AgNi₂Sn₄ (R-3m) / PBEsol+DMFT / Sommerfeld constant: 6.888 mJ/(mol K²)
SrCaZnGa (Amm2) / r2SCAN / energy above the ground-state hull: 48 meV per atom / cohesion energy: 2.39 eV atom⁻¹ / density of states at the Fermi level: 0.76 per eV per atom / bare Sommerfeld coefficient: 7.12 mJ/(mol K²) / density: 3.84 g/cm^3
Ca₂NiGa₇ (P-4m2) / r2SCAN / energy above the ground-state hull: 59 meV per atom / cohesion energy: 3.30 eV atom⁻¹ / density of states at the Fermi level: 0.32 per eV per atom / bare Sommerfeld coefficient: 7.6 mJ/(mol K²) / density: 5.58 g/cm^3
LaAgOS (P4/nmm) / r2SCAN / vibrational entropy at 50 K: 20.4 J/(mol K) / vibrational entropy at 100 K: 51.6 J/(mol K) / vibrational entropy at 200 K: 101.2 J/(mol K) / vibrational entropy at 298 K: 136.0 J/(mol K) / vibrational entropy at 600 K: 202.0 J/(mol K) / vibrational entropy at 1000 K: 252.4 J/(mol K)
Pm₂Ag (P4/mmm) / r2SCAN, quasi-harmonic to first order, at constant pressure, with the electrons' part, if any / heat capacity at constant pressure at 300 K (r2SCAN): 77.1 J/(mol K)
BiSc₂RuO₈ (Cmmm) / r2SCAN / heat capacity at constant volume (50 K): 26 J/(mol K) / heat capacity at constant volume (100 K): 85 J/(mol K) / heat capacity at constant volume (200 K): 180 J/(mol K) / heat capacity at constant volume (298 K): 229 J/(mol K) / heat capacity at constant volume (600 K): 278 J/(mol K) / heat capacity at constant volume (1000 K): 292 J/(mol K)
non-crystalline germanium-sulfur (27 at.% Ge and 73 at.% S) / r2SCAN+rVV10 (remark: a learned potential made the glass) / phonon entropy Sph (T = 300 K): 3.70 k_B per atom / zero-point vibrational energy (ZPVE): 43.5 meV per atom
CrCo₈ (I4/mmm), +2.4% strain applied along the [100] axis / PBEsol+DMFT / Sommerfeld constant: 73.692 mJ/(mol K²)
CaMg₂Ga₆ (Immm) / r2SCAN / energy above the ground-state hull: 28 meV per atom / cohesion energy: 2.79 eV atom⁻¹ / density of states at the Fermi level: 0.26 per eV per atom / bare Sommerfeld coefficient: 5.40 mJ/(mol K²) / density: 4.66 g/cm^3
Pt₂CuIn₄ (R-3m) / r2SCAN / energy above the ground-state hull: 108 meV per atom / cohesion energy: 3.96 eV atom⁻¹ / density of states at the Fermi level: 0.41 per eV per atom / bare Sommerfeld coefficient: 6.72 mJ/(mol K²) / density: 10.41 g/cm^3 / spin-orbit-corrected formation energy per atom: -0.398 eV atom⁻¹
Cu₅Sn₄ co-doped with Pt (3 of 15 Cu sites) and Pb (2 of 12 Sn sites) / r2SCAN / volume change relative to the constituent elements: -6.29 % / enthalpy of formation: -0.148 eV/atom / signed distance to the convex hull of competing phases (negative if stable): 0.040 eV/atom
Ti₃O₄ (Pnma) / r2SCAN+U, harmonic, at constant volume / harmonic isochoric heat capacity at 298 K from r2SCAN with a Hubbard U correction: 128.8 J/(mol K)
C14 WBe2 (P63/mmc) / r2SCAN / energy above the ground-state hull: 0.0 meV per atom / cohesion energy: 5.51 eV atom⁻¹ / density of states at the Fermi level: 0.31 per eV per atom / bare Sommerfeld coefficient: 2.19 mJ/(mol K²) / density: 10.75 g/cm^3 / spin-orbit-corrected formation energy per atom: -0.315 eV atom⁻¹; vs lab value: density = 10.744 g/cm³ (X-ray density)
Co₂NiAl₃ (P3m1) / PBEsol+DMFT / Sommerfeld constant: 58.134 mJ/(mol K²)
Sr3Au2Bi2 (C2/m) / r2SCAN+rVV10 / energy above the ground-state hull: 56 meV per atom / cohesion energy: 3.53 eV atom⁻¹ / density of states at the Fermi level: 0.40 per eV per atom / bare Sommerfeld coefficient: 6.65 mJ/(mol K²) / density: 8.21 g/cm^3 / spin-orbit-corrected formation energy per atom: -0.870 eV atom⁻¹
CaRhAuGa2 (P4/nmm) / r2SCAN / energy above the ground-state hull: 95 meV per atom / cohesion energy: 3.99 eV atom⁻¹ / density of states at the Fermi level: 0.46 per eV per atom / bare Sommerfeld coefficient: 5.45 mJ/(mol K²) / density: 8.26 g/cm^3 / spin-orbit-corrected formation energy per atom: -0.666 eV atom⁻¹